Simulation summary

intermetallic FeNiCu2 [P4mm] by r2SCAN meta-GGA → enthalpy of formation 0.03 eV per atom
barium promethium uranium oxide Ba2PmUO6 [Fm-3m] by r2SCAN+U → density of states effective mass for electrons 10 mₑ, conduction-band effective DOS at room temperature 8.5e+20 cm⁻³, ΔE to next CB (same spin) 0.00 eV, effective hole mass for density of states calculations 34 mₑ, valence band effective density of states N_v at room temperature 5e+21 cm⁻³, separation of the two highest valence bands in the VBM spin channel 1.40 eV
intermetallic Y3Al11 [Immm] by r2SCAN meta-GGA → bare Drude plasma energy 4.03 eV, smallest principal Drude plasma energy ħω_p 3.80 eV, lowest bulk plasmon energy 14.56 eV, −ε′/ε″ (633 nm) 0.21, solar absorptance of an opaque sample 32 %, luminous transmittance of a 10 nm thick film 14 %
TaNbIrPd [Pmmm] by r2SCAN meta-GGA → ε_2^inter(0.5 eV) 42, ε_2^inter(0.75 eV) 31, ε_2^inter(1 eV) 26, ε_2^inter(1.25 eV) 26, ε_2^inter(1.5 eV) 27, ε_2^inter(2 eV) 36
intermetallic Sr3Pt2Ga [Cmcm], (021)-oriented surface by r2SCAN meta-GGA → surface energy per unit area 0.60 J m-2
vanadium molybdenum titanium nitride V2MoTiN4 [P-6m2], in the V2MoCrN4 lattice by PBEsol+DMFT → calculated energy band gap 0.00 eV
intermetallic ZrRhPdCo [Pmmm] by GGA-PBEsol → softest optical mode frequency at q = 0 (negative if unstable) 140.1 1/cm
thallium neptunium titanium sulfide Tl3Np2TiS6 [C2/m] by r2SCAN meta-GGA → energy above hull (E_hull) 43 meV atom⁻¹, E_coh 4.50 eV per atom, D_calc 7.17 g/cm³, formation energy with SOC -1.322 eV per atom
hafnium cobalt phosphide HfCoP [Pnma] by HSE06 with spin–orbit coupling → intrinsic σ/τ along the a axis at room temperature 14 ×10¹⁸ per Ω m s, intrinsic σ/τ along the a axis at 600 K 14 ×10¹⁸ per Ω m s, intrinsic σ/τ along the a axis at 900 K 16 ×10¹⁸ per Ω m s, undoped electrical conductivity over relaxation time along the b axis at room temperature 27 ×10¹⁸ per Ω m s, undoped electrical conductivity over relaxation time along the b axis at 600 K 35 ×10¹⁸ per Ω m s, undoped electrical conductivity over relaxation time along the b axis at 900 K 46 ×10¹⁸ per Ω m s
BSF [Amm2], neutral v_S center, 24-atom supercell, referenced to the pure elements by N12 (remark: doubtful: it includes the strain energy of another functional's geometry) → defect formation energy 4.08 eV
Na2ZnGeO4 [Pc] by r2SCAN meta-GGA → density of states effective mass for electrons 0.38 mₑ, conduction-band effective DOS at room temperature 5.9e+18 cm⁻³, energy offset of the second conduction band from the first 3.26 eV, effective mass (holes) 7.8 mₑ, effective hole mass for density of states calculations 11 mₑ, valence band effective density of states N_v at room temperature 9.2e+20 cm⁻³
MgGeP2 [I-42d] by HSE06 hybrid DFT → calculated energy band gap 2.12 eV; vs measured: MgGeP2 (sphalerite, F-43m): band gap 2.0 eV